Computed values

r²SCAN predicts that GaAuSiO5 (Pnnm, #58) has a total spin moment per formula unit of 0.00 μB.